Computed values

According to r²SCAN, Sc5Pt4In in P4/mmm has a maximum ρλ over the transport axes of 15.3 ×10⁻¹⁶ Ω m². At the r²SCAN level, Ni₁₂CoMn₃ in P4/mmm, No. 123 shows a maximum ρλ over the transport axes of 14.5 ×10⁻¹⁶ Ω m² and a spin polarization P of the electric current of 70 %. At the r²SCAN level, Mg₂BiO₄ in C2/m, No. 12 shows a maximum ρλ over the transport axes of 779 ×10⁻¹⁶ Ω m². According to r²SCAN, Y5ZnIn4 in P4/mmm has a maximum ρλ over the transport axes of 74.0 ×10⁻¹⁶ Ω m². According to r²SCAN, AuBaGe₃ in I4mm, No. 107 has a maximum ρλ over the transport axes of 68.3 ×10⁻¹⁶ Ω m². According to r²SCAN, Pt₅TaTi₄ in P4/mmm, No. 123 has a maximum ρλ over the transport axes of 12.0 ×10⁻¹⁶ Ω m². According to r²SCAN, In₂PdMg in Cmcm, No. 63 has a maximum ρλ over the transport axes of 15.4 ×10⁻¹⁶ Ω m². According to r²SCAN, BaIn2GaSn in Imm2 has a maximum ρλ over the transport axes of 102 ×10⁻¹⁶ Ω m². According to r²SCAN, In₄MnLa in Pmma, No. 51 has a maximum ρλ over the transport axes of 54.9 ×10⁻¹⁶ Ω m². At the r²SCAN level, FePt3Cu2 in Cmmm shows a maximum ρλ over the transport axes of 22.8 ×10⁻¹⁶ Ω m². According to r²SCAN, RhMn₂V₃ in P4/mmm, No. 123 has a maximum ρλ over the transport axes of 12.4 ×10⁻¹⁶ Ω m² and a spin polarization P of the electric current of -56 %. At the r²SCAN level, IrCo₃ in Pnma, No. 62 shows a maximum ρλ over the transport axes of 11.2 ×10⁻¹⁶ Ω m² and a spin polarization P of the electric current of 16 %.